First-principles data

1. LiSrP (No. 194): TPSS unit cell volume (Z = 2) 132.6 Å³, volume per atom 22.10 Å³
2. Sc8RhGa2 (C2/m): r²SCAN volume of the unit cell (22 atoms) 463.8 Å³, volume per atom 21.08 Å³
3. Cu2Zr2O5 (No. 2): r²SCAN volume of the unit cell 249.7 Å³, number of atoms in the cell 18
4. NbNi3P2 (Pm): r²SCAN unit cell volume 216.9 Å³, number of formula units Z 3